r²SCAN+U predicts that the trivanadium heptoxide (001) surface [C2/c] (O-terminated, with O and V₂O₂ beneath, from the bulk band edges) has a surface IP of 6.44 eV.
r2SCAN predicts that the Mo-Rh-Pd-Pt compound MoRhPdPt [P4mm] has a Drude plasma energy ħΩ_p of 6.95 eV, a r.m.s. Fermi speed of 5.97 ×10⁵ m/s, a product of resistivity and mean free path of 6.38 ×10⁻¹⁶ Ω m², a minimum plasma energy ħω_p of 4.67 eV, a max. plasma freq. of 7.85 eV and a resistivity–mean free path product along the best axis of 5.07 ×10⁻¹⁶ Ω m².
r²SCAN+rVV10 predicts that La2SnO [P4/nmm] has a mean atomic volume of 26.3 Å^3/atom.
r²SCAN+rVV10 with HSE06 band edges predicts that an O dopant on an I site in trigonal antimony triiodide (chemical potentials set by the host's decomposition products) (remark: further charges may be stable) has a formation energy for EF in the middle of the band gap of 0.64 eV.
r²SCAN+rVV10 predicts that C₁₈H₁₂Br₂F₄N₂ [P1̄] has an energy above the convex hull of 342 meV atom⁻¹, a cohesive energy (E_coh) of 5.01 eV per atom and a mass per unit volume of 1.90 g/cc.
r²SCAN+rVV10 predicts that NaSrI3 [P-6] has an average partial charge on sodium by Bader partitioning of 0.87 e, an average partial charge on strontium by Bader partitioning of 1.54 e and an average partial charge on iodine by Bader partitioning of -0.80 e.
PBEsol+DMFT at 600 K predicts that manganese(VI) oxide [Ama2] (double counting: following, bands: pbesol, kelvin: 600) has a magnetic-ion share of the DMFT DOS at the gap edge where that share is smaller (0 if gapless or if a wide band sets the gap) of 0.00 %.
r²SCAN+rVV10 with HSE06 band edges predicts that a native S interstitial in Li₃TlTiS₄ (lithium thallium titanium sulfide) [P4̄3m] has a double donor level (2+/+) above Ev of 0.55 eV, a double donor level (2+/+) below Ec of 3.06 eV, a donor level (+/0) above Ev of 0.60 eV, a donor level (+/0) below Ec of 3.00 eV, a transition level (0/2-) above Ev of 2.84 eV and a transition level (0/2-) below Ec of 0.76 eV.
r2SCAN predicts that the Ca-Cu-Ga compound CaCuGa₆ [P4/mmm] has a CIELAB lightness L* of 83, an a* coordinate in CIELAB color space of -1, a b* value of 0.00 and a metric chroma C*ab of 1.
r²SCAN+U gives the (011) facet of Cs₃MnO₃ (cesium manganese oxide) [P1̄] (Cs-terminated, with Cs and Cs beneath) (remark: The ionisation energy lies outside the usual range, so it may be wrong) a γ_surf of 0.13 J/m2.
PBEsol predicts that CsBiF₄ (cesium bismuth fluoride) [P4/mmm] has an electron effective mass m* of 0.50 m_e.
r²SCAN+rVV10 predicts that CeYBr5 [P21/m] has an energy above the convex hull of 0.0 meV atom⁻¹, a cohesive energy (E_coh) of 4.40 eV per atom and a mass per unit volume of 4.97 g/cc.